Simulation summary

MnI<sub>2</sub>O<sub>7</sub> in Cmcm by r2SCAN meta-GGA (remark: another spin order may be lower) -> net magnetic moment 3.0 μB per formula unit
Sr4Fe3SnO12 in R-3 by r2SCAN+U -> net magnetic moment 12.0 μB per formula unit
Na<sub>2</sub>H<sub>2</sub>S<sub>3</sub>O<sub>10</sub>F<sub>2</sub> in C2 by r2SCAN+rVV10 -> net magnetic moment 0.00 μB per formula unit
TiMoTe<sub>2</sub>S<sub>2</sub> in R-3m by r2SCAN+rVV10 -> net magnetic moment 0.00 μB per formula unit
CuAlS<sub>2</sub> in Pmc2<sub>1</sub> by HSE06+D3 -> net magnetic moment 0.00 μB per formula unit
vacancy-ordered double perovskite Rb<sub>2</sub>SnCl<sub>6</sub> by r2SCAN meta-GGA -> net magnetic moment 0.00 μB per formula unit
Y3MnC3 (yttrium manganese carbide) in Cmcm by r2SCAN meta-GGA -> net magnetic moment 0.00 μB per formula unit
Li<sub>5</sub>MgAg<sub>5</sub>Sb<sub>4</sub> in Pm by r2SCAN meta-GGA -> net magnetic moment 0.00 μB per formula unit
YTiS in P4/nmm by r2SCAN meta-GGA (remark: another spin order may be lower) -> net magnetic moment 0.85 μB per formula unit
MgPb<sub>3</sub>V<sub>2</sub>O<sub>9</sub> in Cm by PBE+U -> net magnetic moment 0.00 μB per formula unit
CrPd<sub>12</sub>Te<sub>3</sub> in P4/mmm by r2SCAN meta-GGA -> net magnetic moment 0.00 μB per formula unit
NaPtAlO<sub>4</sub> in Imma by r2SCAN meta-GGA -> net magnetic moment 0.00 μB per formula unit
pyrochlore Y<sub>2</sub>Ru<sub>2</sub>O<sub>7</sub> by DFT (PBEsol) (remark: other calculations of this phase find no net moment) -> net magnetic moment 0.75 μB per formula unit
BiRuO3 in R3m by DFT (PBE) (remark: another spin order may be lower) -> net magnetic moment 0.91 μB per formula unit
CoAg<sub>4</sub>Cu<sub>3</sub> in P3m1 by SCAN+rVV10 (remark: another spin order may be lower) -> net magnetic moment 1.8 μB per formula unit
Ti<sub>3</sub>CrGaGe<sub>3</sub> in P-31m by r2SCAN meta-GGA -> net magnetic moment 0.00 μB per formula unit